Computed values

r2SCAN predicts that hcp Fe has a plasma frequency of 6.87 eV, a rms Fermi velocity of 4.65 ×10⁵ m/s, a resistivity times mean free path of 6.38 ×10⁻¹⁶ Ω m², a lowest plasma frequency of 6.86 eV, a highest plasma frequency of 6.90 eV and a resistivity times mean free path along best axis of 5.39 ×10⁻¹⁶ Ω m². In the lab, Fe (Im-3m) shows a plasma energy of 4.1 eV.

r2SCAN predicts that F13 K1 Sb4 in I-4 has a rms displacement along one axis at 298 K (K) of 0.188 Å, a rms displacement along one axis at 298 K (Sb) of 0.136 Å and a rms displacement along one axis at 298 K (F) of 0.165 Å.

r²SCAN+rVV10 predicts that BaCO3(101) [Pnma] on top of Rb2PtC2(10-10) [P-3m1] has a work of separation of 0.60 J/m², a shortest distance across of 2.77 Å and an interface dipole of 1.22 eV.

r²SCAN+rVV10 predicts that barium lanthanum selenide (Ba2La2Se5) in Cmce (temperature: 600 K) has a cubic forces at classical thermal displacements percent of harmonic of 24, a four phonon percent of heat carrying phonons scattering of 12 and a tunnelling percent of conductivity of 30.

r²SCAN+rVV10 gives amorphous Ta42Ti27Zr21Hf10 oxide (remark: a learned potential made the glass; this method failed its lab check; its conductivities tend to be low) a Allen-Feldman thermal conductivity (600 K) of 0.975 W/(m K).

PBEsol+DMFT predicts that intermetallic TiAu4Zn3 in P4/mmm has a largest lasting moment of a d shell in the paramagnet of 0.344 μB, a largest instantaneous moment of a d shell of 1.710 μB and a mass enhancement of the quasiparticles of 1.194.

r²SCAN+rVV10 shifted to the HSE06 gap gives cesium lithium neodymium sulfide (CsLiNd2S4) in Cmcm (remark: 4f levels left out) a theoretical onset above band gap of 0.44 eV, an onset of direct absorption at 10 per μm of 3.51 eV, a direct absorption at 589 nm of 0.00 per μm and an efficiency of an ideal solar cell 0.5 μm thick by direct absorption of 3.5 %.

r2SCAN predicts that strontium manganese nitride (Sr3MnN3) in P63/m has a states at the Fermi level of 0.45 per eV per atom.

r²SCAN+rVV10 gives C13H13N3O5 in P-1 an electron density of states mass of 16 m_e, an effective density of conduction states at 300 K of 1.6e+21 per cm³, a distance to the next conduction band of 0.18 eV, a hole mass of 8.1 m_e, a hole density of states mass of 8.1 m_e and an effective density of valence states at 300 K of 5.8e+20 per cm³.

r2SCAN gives Zr2Ga2Al in Fdd2 an interband ε2 (3 eV) of 14 and an interband ε2 (5 eV) of 13.

r2SCAN gives La2Mg16Sn in R3m a field gradient Vzz (Sn) of -12.0 ×10²¹ V/m² and a field gradient's asymmetry (Sn) of 0.00.

r2SCAN gives Au4Sn3 in I-43d a bulk modulus of 88 GPa.

r2SCAN gives intermetallic Pd6Au5In in Immm a colour CIELAB (L*) of 82, a colour CIELAB (a*) of 0.00, a colour CIELAB (b*) of 6 and a colour CIELAB (C*) of 6.

r2SCAN predicts that hafnium titanium niobium carbide (Hf2TiNbC4) in P2/m has an elastic constant (C46) of 8.8 GPa.

r2SCAN predicts that intermetallic CaTiRh in P4/nmm has a quadrupole coupling size (Ti) of 16.4 MHz, a highest NQR line (Ti) of 3.51 MHz, a field gradient Vzz (Rh) of -7.31 ×10²¹ V/m² and a field gradient's asymmetry (Rh) of 0.00.

r²SCAN+U predicts that Bi1 Ni1 O6 Sb1 in P42nm (temperature: 600 K) has a cubic forces at classical thermal displacements percent of harmonic of 20, a four phonon percent of heat carrying phonons scattering of 8 and a tunnelling percent of conductivity of 6.